ordered Mg0.25Cd0.75Se [P-43m] by r2SCAN+rVV10 => formation energy -0.91 eV/atom
VMnCr [Cmmm], 1 + 1 superlattice by TM (remark: doubtful: it includes the strain energy of another functional's geometry) => formation energy -0.11 eV/atom